Computed values

Compound  Space group  Theory  Cell volume V (Z = 4) [Å³]
AgAlGe2Se4  P21/c  r2SCAN+rVV10  776.3